intermetallic SrAu4Sn12 (Im-3, No. 204) / DFT (r2SCAN) / ΔHf: -0.2 eV per atom
Sn2Si11C (Imm2) / hybrid DFT (HSE06) (remark: doubtful: it includes the strain energy of another functional's geometry) / ΔHf: 0.3 eV per atom
intermetallic La3Ru2Pb3 (C2/m, No. 12) / r2SCAN+SOC / ΔHf: -0.6 eV per atom
YMgSi2 (yttrium magnesium silicide) (Pnma, No. 62) / DFT (r2SCAN) / ΔHf: -0.5 eV per atom
La4GeP2Se (P-1) / PET-OMat-S (machine-learned potential) / ΔHf: -1.5 eV per atom
Na4LiV3O8 (sodium lithium vanadium oxide) (C2/m, No. 12) / r2SCAN+U / ΔHf: -2.3 eV per atom
MgMnVF6 (magnesium manganese vanadium fluoride) (P42nm, No. 102) / r2SCAN+U / ΔHf: -3.3 eV per atom
intermetallic Ta3V3Rh2 (R32, No. 155) / DFT (r2SCAN) / ΔHf: -0.3 eV per atom
BiSbAlS4Br (Cm, No. 8) / r2SCAN+D3(BJ) / ΔHf: -0.8 eV per atom
Rb12BaSn5I12 (rubidium barium tin iodide) (P3m1, No. 156) / DFT (r2SCAN) / ΔHf: -1.4 eV per atom
In2Ga2P3Bi (Cmm2) / DFT (LDA) (remark: doubtful: it includes the strain energy of another functional's geometry) / ΔHf: -0.1 eV per atom
CsLuZnSe3 (cesium lutetium zinc selenide) (Cmcm, No. 63) / r2SCAN+rVV10 / ΔHf: -1.6 eV per atom
MoP2 (Cmc21) / DFT (r2SCAN) / ΔHf: -0.6 eV per atom
intermetallic CrRu2Zn2 (I4/mmm, No. 139) / DFT (r2SCAN) / ΔHf: 0.0 eV per atom
K4Cu3Ag (Pmm2) / BEEF-vdW / ΔHf: 0.2 eV per atom
C6H16Cl2N2Pd (Cc, No. 9) / r2SCAN+rVV10 / ΔHf: -0.3 eV per atom
CaPtLi2 (P4/mmm) / MACE-MPA-0 (machine-learned potential) / ΔHf: -0.4 eV per atom
Ta2WSi2 (P4/mbm) / mBEEF / ΔHf: -0.3 eV per atom
CaSbSe2F (P4/nmm, No. 129) / r2SCAN+rVV10 / ΔHf: -1.9 eV per atom
La6Sb3Te2Se (C2/m, No. 12) / r2SCAN+rVV10 / ΔHf: -1.8 eV per atom
Cu2Al3 (P-3m1) / DFT (r2SCAN) / ΔHf: -0.2 eV per atom
Zr2GeS5Te (Cm) / r2SCAN+rVV10 / ΔHf: -1.2 eV per atom
BaCu2V2O8 (barium copper vanadium oxide) (P-1, No. 2) / r2SCAN+U / ΔHf: -2.1 eV per atom
Ca2NiSbO6 (Fm-3m, No. 225) / TM / ΔHf: -2.0 eV per atom
SrCaIn4Sb2As2 (P-3m1, No. 164) / HSE06+D3 / ΔHf: -0.6 eV per atom
intermetallic Sc4NiBi2 (I4/mcm, No. 140) / DFT (r2SCAN) / ΔHf: -0.6 eV per atom
AgCN (P6mm) / DFT (r2SCAN) (remark: doubtful: it includes the strain energy of another functional's geometry) / ΔHf: 0.4 eV per atom [expt.: AgCN (trigonal, R3m): formation enthalpy = 146 kJ/mol (298 K)]
LaGaOS2 (Pca21, No. 29) / hybrid DFT (HSE06) / ΔHf: -2.1 eV per atom
α-mercury(II) iodide / r2SCAN+rVV10 / ΔHf: -0.3 eV per atom [expt.: formation enthalpy = -105 kJ/mol (298 K)]
intermetallic Nb2MoPd (P4/mmm, No. 123) / hybrid DFT (HSE06) / ΔHf: -0.2 eV per atom
C5H7BrO2Pd (P-1, No. 2) / r2SCAN+rVV10 / ΔHf: -0.3 eV per atom
CuSn2 (Fm-3m) / RPA@r2SCAN / ΔHf: 0.0 eV per atom